Calculated properties

We ran PET-OMat-S (machine-learned potential) on filled skutterudite Fe₄BaSb₁₂ and found that its volume of the unit cell (34 atoms) is 787.2 Å³ and its volume per atom is 23.15 Å³. When Si (silicon) (space group Ia3̄, no. 206) is calculated with spline MEAM (force field), the cell volume is 275.4 Å³ and the number of atoms in the cell is 16.